SrSnSe2 (space group Cm) | vdW-DF | conventional cell volume: 254.5 Å³ | number of formula units Z: 2